Q: What does rev-vdW-DF2 give for CdI2-type hafnium(IV) telluride?
A: The unit cell volume is 89.70 Å³ and the number of formula units Z is 1.

Task: estimate the PET-OMAD-S+D3(BJ) (machine-learned potential) result for orthorhombic W2SSe3 in Pmn2_1, #31.
Answer: unit cell volume (12 atoms) 219.6 Å³

Q: What does r2SCAN give for orthorhombic Y4InTe3 in Cmmm, #65?
A: The unit cell volume is 477.0 Å³, the number of atoms in the cell is 16 and the volume per atom is 29.81 Å³.

Task: estimate the SevenNet-0 (machine-learned potential) result for LaBiAl2O6 in P-3m1.
Answer: unit cell volume (Z = 1) 134.5 Å³